Simulation summary

## Pb3BaTe4 (Cmmm)
r2SCAN+rVV10 results
E_above_hull: 29 meV per atom
crystal binding energy relative to isolated atoms: 3.56 eV atom⁻¹
D_calc: 7.23 g/cm³
formation enthalpy with spin-orbit coupling: -0.793 eV atom⁻¹